Computed values

Formula & Symmetry & Functional & Mean atomic volume [Å^3/atom] \\
\hline
Al2Ca3P4 & Pnnm & r2SCAN meta-GGA & 22.3 \\
NiRu4Ge5 & C2/m & PET-OMat-S (machine-learned potential) & 13.9 \\